First-principles data

compound & space group & functional & perceptual lightness L* & a* (CIELAB colour) & b* (CIELAB color) & CIELAB chroma C* \\
\hline
Pd4Au3 & C2/m & r2SCAN & 82 & 1 & 5 & 5 \\